Compound; Symmetry; System; Functional; Remark; Result
rhombohedral Ag3TaSSe3; R3m, rhombohedral; -; rev-vdW-DF2; -; volume 29.5 Å³ per atom
(111)-oriented cubic intermetallic Hg3In surface; Pm-3m, cubic; -; DFT-r2SCAN; -; adsorption energy of whole H2O in r2SCAN -0.18 eV
MgIr2Si; Fm-3m; -; BEEF-vdW; -; calculated band gap 0.00 eV
rhombohedral intermetallic Fe2Co3; R-3m, rhombohedral; -; DFT-r2SCAN; -; "elastic constant (C11) 375 GPa; elastic constant (C12) 117 GPa; elastic constant (C13) 100 GPa; elastic constant (C33) 403 GPa; elastic constant (C44) 105 GPa; elastic constant (C14) -35.6 GPa"
film of Cu on Cd2SeTe (110); -; -; DFT-r2SCAN; -; interface energy 1.01 J/m²
tetragonal intermetallic Pt5Cu4Zn; P4/mmm, tetragonal; -; DFT-r2SCAN; -; "permittivity at 633 nm (ε1) -9.3; permittivity at 633 nm (ε2) 15"
tetragonal gallium arsenide (GaAs); P42/mnm, tetragonal; holes; r²SCAN + spin-orbit coupling; The undoped crystal's own electrons and holes change the coefficient by 10 μV/K or more up to 10¹⁸ per cm³ at 900 K, and the second set's often at heavier doping and lower temperature too. Those values hang on the gap, and on giving electrons and holes the same relaxation time. r2SCAN usually makes a gap too narrow. HSE06 gives these bands a gap of 1.24 eV; "highest power factor over relaxation time (with a coefficient of at least 100 microvolt per K, 300 K) 4.7 ×10¹⁰ W/(m K² s); highest power factor over relaxation time (with a coefficient of at least 100 microvolt per K, 600 K) 15 ×10¹⁰ W/(m K² s)"
TbCuSnS3; P21/m; -; DFT-r2SCAN; -; volume 22.2 Å³ per atom